First-principles data

Within TPSS, nickel selenide (space group P63/mmc, #194) (cell parameters taken from NiS) is found to have a net magnetic moment of 0.00 μB per atom.